{"formula": "orthorhombic Mg2CdSeS2", "sg": "Cmc2_1", "xc": "r2SCAN+rVV10, quasi-harmonic to first order", "mean αL (r²SCAN, 300–1000 K) [ppm/K]": 5.6, "αV BT (300 K, r²SCAN) [MPa/K]": 0.81, "thermodynamic Gruneisen parameter γth at room temperature from the r2SCAN meta-GGA": 0.53, "average linear CTE at room temperature (r2SCAN) [ppm/K]": 4.7}